Calculated properties

1. monoclinic Rb7Fe2F11 (C2/m, No. 12): r2SCAN+U largest atomic moment 3.45 μB, magnetisation 0.00 T, lead of parallel spins over the best other order -41 meV per magnetic atom
2. tetragonal PbEu2SnTe4 (P4/mmm, No. 123): r2SCAN+rVV10 largest atomic moment 6.88 μB, magnetisation 0.00 T, lead of parallel spins over the best other order -5 meV per magnetic atom